| compound | symmetry | case | functional | remark | E_f [eV] |
|---|---|---|---|---|---|
| yttrium copper telluride Y4CuTe | Pnma | neutral vacant Cu site, Cu-rich growth conditions | r²SCAN+rVV10 | - | 1.10 |
| sodium bismuth indium selenide Na2BiInSe4 | P2/m | neutral Bi antisite on the Na site (site 1 of 2), relative to the pure elements, supercell of 32 atoms | r²SCAN+D3(BJ) | - | 2.92 |
| intermetallic Y5Ag2In | I4/mcm | neutral vacant In site, relative to the pure elements, supercell of 32 atoms | r²SCAN+D3(BJ)-ATM | - | 2.76 |
| Ca3MgO4 | Pmmm | neutral O vacancy (site 3 of 3), 32-atom cell, from the pure elements | r2SCAN | - | 6.98 |
| NaTi2Cl6 | P-31m | neutral O interstitial, 27-atom cell, from the pure elements | PBEsol | doubtful | -2.93 |
| intermetallic Sr3Pd8Au | C2/m | neutral native Au interstitial, relative to the pure elements, supercell of 36 atoms | SevenNet-l3i5 (machine-learned potential) | doubtful: a label or description may not fit the structure that was computed | 1.16 |
| Cd3Zn2S4Te | Imm2 | neutral Zn antisite on the Cd site (site 1 of 3), relative to the pure elements, supercell of 30 atoms | TM | doubtful: it includes the strain energy of another functional's geometry | -0.10 |
| Gd2MnN3 | Immm | neutral N vacancy, N-rich | r2SCAN | - | 1.26 |
| intermetallic Mg2ScZn | F-43m | neutral vacant Sc site, relative to the pure elements, supercell of 32 atoms | PBEsol | doubtful | -0.19 |
| Al6BP7 | R3m | neutral vacant Al site (site 2 of 6), relative to the pure elements, supercell of 42 atoms | r2SCAN | - | 5.41 |
| Mo2Ru3Co3 | P-6m2 | neutral Mo vacancy (site 1 of 2), 24-atom cell, from the pure elements | AM05 | doubtful: it includes the strain energy of another functional's geometry | 4.21 |
| Rb3Mn2Cl7 | I4/mmm | neutral Cl vacancy, site 8g at 0 0.5 0.09, Cl-rich | r²SCAN+U+rVV10 | - | 4.49 |
| scheelite SrWO4 | I41/a | neutral vacant W site, W-rich growth conditions | r2SCAN | - | 13.47 |
| MgRuIrSn | F-43m | neutral Ru-on-Mg antisite, 32-atom cell, from the pure elements | PET-OMat-S (machine-learned potential) | - | 1.57 |
| potassium barium tantalum oxide KBaTa2O6 | Fm-3m | neutral vacant Ta site, relative to the pure elements, supercell of 30 atoms | HSE06 | doubtful: it includes the strain energy of another functional's geometry | 10.22 |
| intermetallic Mo2NiAl9 | P1 | neutral Mo antisite on the Al site (site 5 of 5), relative to the pure elements, supercell of 36 atoms | optB86b-vdW | doubtful: it includes the strain energy of another functional's geometry | 0.65 |
| intermetallic Ni6InSn | P4/mmm | neutral vacant In site, relative to the pure elements, supercell of 32 atoms | PBEsol | - | 3.09 |
| MgInGaTe4 | I-4 | neutral In-on-Ga antisite, 35-atom cell, from the pure elements | PET-MAD-S 1.6+D3(BJ) (machine-learned potential) | - | -0.08 |
| Ca3SiO5 | P63mc | neutral vacant O site (site 3 of 3), relative to the pure elements, supercell of 36 atoms | r2SCAN | - | 6.24 |
| MnPdGe | P-62m | neutral Pd vacancy, Pd-rich | r2SCAN | - | 1.34 |
| vanadium gallium carbide V8GaC4 | C2/m | neutral vacant Ga site, Ga-rich growth conditions | LDA | - | 3.95 |
| barium tin antimonide Ba2Sn2Sb3 | P-1 | neutral Sn antisite on the Sb site (site 2 of 3), relative to the pure elements, supercell of 28 atoms | HSE06 | doubtful: it includes the strain energy of another functional's geometry | 0.26 |
| intermetallic MgNi2Al | Fm-3m | neutral Al antisite on the Mg site, relative to the pure elements, supercell of 32 atoms | PET-OMat-S (machine-learned potential) | - | -1.02 |
| palladium selenide Pd3Se4 | R-3m | neutral Se antisite on the Pd site (next to 6 Se), supercell of 28 atoms, under palladium-rich conditions | rMS-RPBEl | doubtful: it includes the strain energy of another functional's geometry | 2.32 |